Computed values

DFT (PBEsol) run on In₄Pb (space group P-3m1) finished: density of states within about 0.2 eV of the Fermi level = 0.446 states/eV per atom, shear modulus (Hill average) = 3.95 GPa, Young's modulus (Hill average) = 11.52 GPa, elastic constant C11 = 48.76 GPa, elastic constant C12 = 38.66 GPa, elastic constant C13 = 43.11 GPa
DFT-LDA run on Y₂ZrIr₃(10-10) surface (space group P6₃/mmc), 14.6 Å film finished: density of states within about 0.2 eV of the Fermi level = 0.612 states/eV per atom
DFT (r2SCAN) run on Y₃Zn₈Ga₃ (space group Immm) finished: elastic constant (C44) = 63.2 GPa, elastic constant (C55) = 56.1 GPa, elastic constant (C66) = 60.8 GPa
r2SCAN+rVV10 run on LaYNi₂Te₅ (space group P2/m) finished: magnetic moment = 0.03 μB per atom
r2SCAN with HSE06 band edges run on Nb₃Au₂/Ge(110) contact (remark: this method failed its lab check) finished: electron barrier = 0.54 eV, hole barrier = 0.11 eV
r2SCAN + SOC run on Ca₃V₂Cu₂P₄ (space group P-3m1) finished: orbital moments (spins along c, V) = -0.014 μB, orbital moments (spins along a, V) = -0.020 μB
DFT (r2SCAN) run on TaRuPd₂ (space group P4/mmm) finished: resistivity times mean free path along worst axis = 16.3 ×10⁻¹⁶ Ω m²
DFT (r2SCAN) run on V₉Ti₂Re (space group Cmmm), +3% biaxial strain in the (010) plane, other dimensions held finished: lowest optical phonon at the zone centre (negative if imaginary) = 124.6 cm⁻¹
r2SCAN+rVV10 with HSE06 band edges run on chalcopyrite CuAlTe₂(001)/tetragonal AgIn₅Se₈(001) heterojunction finished: valence offset (film less substrate) = -0.37 eV, conduction offset (film less substrate) = 0.56 eV
DFT (r2SCAN) run on AcPt₂Pb (space group Pmma) finished: permittivity at 633 nm (ε1) = -3.4, permittivity at 633 nm (ε2) = 21
DFT (r2SCAN) run on LiCoB₄ (space group Cmmm) finished: formation energy = -0.14 eV per atom
DFT (r2SCAN) run on CoCuAl(100) surface (space group P2₁/m), 3.8 Å film finished: mean distance to the nearest neighbour = 2.423 Å, distance between the film's outermost nuclei = 2.770 Å, shortest distance between two atoms = 2.348 Å